Computed values

r²SCAN predicts that Ti5SiN8 [F-43m] has a unit-cell volume (Z = 4) of 582.9 Å³ and a volume per atom of 10.41 Å³.